Pb$_3$Mg$_3$(TeO$_6$)(PO$_4$)$_2$ (space group P321) | r2SCAN meta-GGA | electron effective mass m* 0.54 m0
Rb2PtPo2 (space group Immm) | r2SCAN+rVV10 | electron effective mass m* 0.38 m0
LiCa$_2$LaTe$_4$ (space group P2/m) | r2SCAN+rVV10 | electron effective mass m* 0.43 m0
Ca$_5$S$_4$Se (space group C2/m) | mTASK (remark: doubtful) | electron effective mass m* 0.43 m0